DFT results

Q: What does r2SCAN shifted to the HSE06 gap give for NaSr3Y(PO4)3F [P-3]?
A: The refractive index at long wavelengths is 1.64, the electronic permittivity is 2.70, the refractive index at 589 nm is 1.66, the birefringence at long wavelengths is 0.011, the birefringence at 589 nm is 0.011 and the Abbe number is 74.

Task: estimate the r2SCAN+U shifted to the HSE06 gap result for SrNi₂TeO₆ [R3, rhombohedral].
Answer: refractive index at long wavelengths 1.98, electronic permittivity 3.92, refractive index at 589 nm 2.03, birefringence at long wavelengths 0.028, birefringence at 589 nm 0.029 and Abbe number 30

Q: What does r2SCAN shifted to the HSE06 gap give for Al₂O₃ [P3̄1c, trigonal]?
A: The refractive index at long wavelengths is 1.69, the electronic permittivity is 2.84, the refractive index at 589 nm is 1.70, the birefringence at long wavelengths is 0.018, the birefringence at 589 nm is 0.018 and the Abbe number is 91.
In experiments on Al2O3 (amorphous), the electronic permittivity is 3.2. In experiments on Al2O3 (phase not stated), the size of the birefringence is 0.008. In experiments on Al2O3 (sapphire, R-3c), the refractive index is 1.769 (at 589.3 nm, 293 K).

Q: What does r2SCAN+U+rVV10 shifted to the HSE06 gap give for MnS₂O₆F₂ [P3̄, trigonal]?
A: The refractive index at long wavelengths is 1.54, the electronic permittivity is 2.36, the refractive index at 589 nm is 1.55, the birefringence at long wavelengths is 0.060, the birefringence at 589 nm is 0.063 and the Abbe number is 77.

Task: estimate the r2SCAN+U shifted to the HSE06 gap result for AgNiInF₆ [P3̄1c, trigonal].
Answer: refractive index at long wavelengths 1.53, electronic permittivity 2.35, refractive index at 589 nm 1.55, birefringence at long wavelengths 0.022, birefringence at 589 nm 0.022 and Abbe number 52

Q: What does r2SCAN shifted to the HSE06 gap give for Cs₂PtHgH₆ [P3̄m1, trigonal]?
A: The refractive index at long wavelengths is 1.74, the electronic permittivity is 3.03, the refractive index at 589 nm is 1.80, the birefringence at long wavelengths is 0.037, the birefringence at 589 nm is 0.051 and the Abbe number is 18.

Task: estimate the r2SCAN+rVV10 shifted to the HSE06 gap result for C₁₄H₂₀N₂S₂ [P1̄, triclinic].
Answer: refractive index at long wavelengths 1.79, electronic permittivity 3.19, refractive index at 589 nm 1.83, birefringence at long wavelengths 0.145, birefringence at 589 nm 0.168 and Abbe number 25

Q: What does r2SCAN shifted to the HSE06 gap give for K2NaBO3 [C2]?
A: The refractive index at long wavelengths is 1.55, the electronic permittivity is 2.40, the refractive index at 589 nm is 1.56, the birefringence at long wavelengths is 0.040, the birefringence at 589 nm is 0.044 and the Abbe number is 50.

Q: What does r2SCAN shifted to the HSE06 gap + SOC give for KCdAu3(CN)6 [P312]?
A: The refractive index at long wavelengths is 1.91, the electronic permittivity is 3.67, the refractive index at 589 nm is 2.03, the birefringence at long wavelengths is 0.095, the birefringence at 589 nm is 0.004 and the onset of direct absorption at 1 per μm is 2.68 eV.

Q: What does r2SCAN+U shifted to the HSE06 gap give for SrCa₇Mn₆Cr₂O₂₃ [P1, triclinic]?
A: The refractive index at long wavelengths is 2.48, the electronic permittivity is 6.17, the refractive index at 589 nm is 2.42, the birefringence at long wavelengths is 0.221, the birefringence at 589 nm is 0.744 and the onset of direct absorption at 1 per μm is 1.70 eV.

Q: What does r2SCAN shifted to the HSE06 gap give for Li₃YNp₂Se₆ [C2/m, monoclinic]?
A: The refractive index at long wavelengths is 2.61, the electronic permittivity is 6.79, the refractive index at 589 nm is 3.07, the birefringence at long wavelengths is 0.342, the birefringence at 589 nm is 0.759 and the onset of direct absorption at 1 per μm is 1.83 eV.

Q: What does r2SCAN shifted to the HSE06 gap give for Tl₄As₂O₇ [P3̄m1, trigonal]?
A: The refractive index at long wavelengths is 2.13, the electronic permittivity is 4.52, the refractive index at 589 nm is 2.21, the birefringence at long wavelengths is 0.010, the birefringence at 589 nm is 0.011 and the Abbe number is 18.

Task: estimate the r2SCAN+U shifted to the HSE06 gap result for CaMo₂O(PO₄)₂ [Pnma, orthorhombic].
Answer: refractive index at long wavelengths 1.86, electronic permittivity 3.47, refractive index at 589 nm 1.90, birefringence at long wavelengths 0.044, birefringence at 589 nm 0.043 and Abbe number 28

Q: What does r2SCAN shifted to the HSE06 gap give for PtGeAs [Pbca]?
A: The refractive index at long wavelengths is 5.23, the electronic permittivity is 27.4, the refractive index at 589 nm is 4.42, the birefringence at long wavelengths is 0.495, the birefringence at 589 nm is 0.164 and the onset of direct absorption at 1 per μm is 0.86 eV.

Q: What does r2SCAN shifted to the HSE06 gap + SOC give for CsTl₂Sc₃F₁₂ [R3̄m, rhombohedral]?
A: The refractive index at long wavelengths is 1.57, the electronic permittivity is 2.45, the refractive index at 589 nm is 1.58, the birefringence at long wavelengths is 0.037, the birefringence at 589 nm is 0.038 and the Abbe number is 44.

Q: What does r2SCAN shifted to the HSE06 gap give for K₂LiAsO₄ [C2/m, monoclinic]?
A: The refractive index at long wavelengths is 1.61, the electronic permittivity is 2.58, the refractive index at 589 nm is 1.62, the birefringence at long wavelengths is 0.010, the birefringence at 589 nm is 0.010 and the Abbe number is 58.

Q: What does r2SCAN+rVV10 shifted to the HSE06 gap give for KNdGeS₄ [P2₁, monoclinic]?
A: The refractive index at long wavelengths is 2.21, the electronic permittivity is 4.88, the refractive index at 589 nm is 2.30, the birefringence at long wavelengths is 0.087, the birefringence at 589 nm is 0.107 and the Abbe number is 18.

Task: estimate the r2SCAN+rVV10 shifted to the HSE06 gap result for C₁₀H₈CdN₂O₂S₂ [P2₁/c, monoclinic].
Answer: refractive index at long wavelengths 1.97, electronic permittivity 3.88, refractive index at 589 nm 2.06, birefringence at long wavelengths 0.365, birefringence at 589 nm 0.438 and Abbe number 13

Q: What does r2SCAN shifted to the HSE06 gap give for Ba₄RhIr₂O₁₀ [Cmc2₁, orthorhombic]?
A: The refractive index at long wavelengths is 2.90, the electronic permittivity is 8.39, the refractive index at 589 nm is 3.86, the birefringence at long wavelengths is 0.497, the birefringence at 589 nm is 2.114 and the onset of direct absorption at 1 per μm is 1.33 eV.

Q: What does r2SCAN+rVV10 shifted to the HSE06 gap give for Tl₂HfCl₆ [Fm3̄m, cubic]?
A: The refractive index at long wavelengths is 1.98, the electronic permittivity is 3.93, the refractive index at 589 nm is 2.03, the Abbe number is 28, the onset of direct absorption at 1 per μm is 5.38 eV and the theoretical onset above band gap is 0.36 eV.

Q: What does r2SCAN shifted to the HSE06 gap give for NaPbTaO₅ [C2/c, monoclinic]?
A: The refractive index at long wavelengths is 2.10, the electronic permittivity is 4.42, the refractive index at 589 nm is 2.23, the birefringence at long wavelengths is 0.099, the birefringence at 589 nm is 0.142 and the onset of direct absorption at 1 per μm is 2.93 eV.

Task: estimate the r2SCAN+rVV10 shifted to the HSE06 gap result for CmBr₂Cl [Pm, monoclinic].
Answer: refractive index at long wavelengths 2.03, electronic permittivity 4.12, refractive index at 589 nm 2.08, birefringence at long wavelengths 0.058, birefringence at 589 nm 0.064 and Abbe number 31

Task: estimate the r2SCAN+U shifted to the HSE06 gap result for MgMn2O4 [I41/amd].
Answer: refractive index at long wavelengths 2.01, electronic permittivity 4.05, refractive index at 589 nm 2.08, birefringence at long wavelengths 0.287, birefringence at 589 nm 0.309 and Abbe number 20

Q: What does r2SCAN shifted to the HSE06 gap give for Na₃ErV₂O₈ [P2₁/c, monoclinic]?
A: The refractive index at long wavelengths is 1.86, the electronic permittivity is 3.45, the refractive index at 589 nm is 1.90, the birefringence at long wavelengths is 0.024, the birefringence at 589 nm is 0.026 and the Abbe number is 29.